Rb2BrCl5 in R-3m, (10-14) surface | r2SCAN+rVV10 | γ_surf: 0.2 J/m^2
Ti4C3Bi in R-3m, rhombohedral, (11-20) facet, 7.9 Å slab | GGA-PBEsol | γ_surf: 2.4 J/m^2